Computed values

Formula, Space group, Case, Method, Result
K2MgMo2O8·2H2O, "P-1, no. 2", at 300 K, r2SCAN, lattice thermal conductivity 1.8 W/(m K); isotopically pure lattice thermal conductivity 1.8 W/(m K); lattice thermal conductivity in 100 nm grains 1.6 W/(m K); lattice thermal diffusivity 0.85 mm²/s; isochoric heat capacity 2.10 MJ/(m³ K)
tin niobate (SnNb2O6), "C2/c, no. 15", at 300 K, r2SCAN, lattice thermal conductivity (a) 2.2 W/(m K); lattice thermal conductivity (b) 2.1 W/(m K); lattice thermal conductivity (c) 2.8 W/(m K)